Calculated properties

hexagonal CuFeIn2O5 (P-6m2); r²SCAN+U+rVV10; cell volume (Z = 1): 113.3 Å³
tetragonal K2MgCdBi2 (P-4m2); vdW-DF-C09; cell volume: 193.3 Å³; number of formula units Z: 1; volume per atom: 32.21 Å³
orthorhombic CaMgSn (Pnma); PBE; cell volume: 327.6 Å³; number of formula units Z: 4; volume per atom: 27.30 Å³
orthorhombic HfZrNi4Cu6 (Immm); PET-OMat-S (machine-learned potential); cell volume: 320.3 Å³; number of atoms in the cell: 24
trigonal HfSTe (P3m1); HSE06+D3(BJ); cell volume (6 atoms): 149.8 Å³
trigonal ScAgP2S6 (P-31c); PET-MAD-S 1.6+D3(BJ) (machine-learned potential); cell volume: 421.0 Å³; number of formula units Z: 2
cubic Pt3Al (Pm-3m); PBEsol; cell volume: 58.09 Å³; number of atoms in the cell: 4
rhombohedral Ta12Cr (R-3m); PET-MAD-S 1.6 (machine-learned potential); cell volume (hexagonal axes): 703.9 Å³; number of formula units Z: 3; volume per atom: 18.05 Å³
rhombohedral GeSn3C4 (R3m); PET-MAD-S 1.6 (machine-learned potential); cell volume (hexagonal axes): 374.4 Å³; number of atoms in the cell: 24; volume per atom: 15.60 Å³
monoclinic BaFe2Se2S2 (C2/m); r2SCAN; cell volume (Z = 2): 346.4 Å³
rhombohedral LiVI3 (R3c); r²SCAN+U+rVV10; cell volume (hexagonal axes): 889.8 Å³; number of atoms in the cell: 30
tetragonal K3NpO2F5 (I41/amd); r²SCAN+U; cell volume (88 atoms): 1521 Å³
orthorhombic BaSr3ZnAu (Pmm2); HSE06 (remark: doubtful: it relaxed to a cell whose proportions differ from the given one's by over 8%); cell volume: 248.9 Å³; number of formula units Z: 1; volume per atom: 41.49 Å³
Pd8Ga (I4/mmm); PET-OMat-S (machine-learned potential); cell volume (Z = 2): 273.1 Å³
hexagonal La5FePb3 (P63/mcm); r2SCAN; cell volume (Z = 2): 585.0 Å³
rhombohedral TaSe2 (R-3m); HSE06+D3(BJ); cell volume (hexagonal axes, 9 atoms): 186.0 Å³
Sr3ZrHf2O9 (Cmmm); MACE-MPA-0 (machine-learned potential); cell volume: 431.8 Å³; number of atoms in the cell: 30; volume per atom: 14.39 Å³
cubic Ba4MgSn3O12 (Im-3m); r2SCAN; cell volume (Z = 2): 567.6 Å³
orthorhombic Ni2AuAg (Pmm2); MACE-MPA-0 (machine-learned potential); cell volume (4 atoms): 58.65 Å³
rock-salt YN; AM05; cell volume: 115.1 Å³; number of atoms in the cell: 8; volume per atom: 14.38 Å³
tetragonal Ba4Sn2TiRuO12 (I4/mmm); PBE; cell volume: 564.3 Å³; number of atoms in the cell: 40
zinc-blende CdS (F-43m); LDA; cell volume: 192.7 Å³; number of atoms in the cell: 8
cubic CdHF (F-43m); PBE+rVV10L; cell volume (Z = 4): 153.9 Å³; volume per atom: 12.82 Å³
CoZnO2 (Cm); rigid-ion Morse (force field); cell volume: 283.2 Å³; number of formula units Z: 6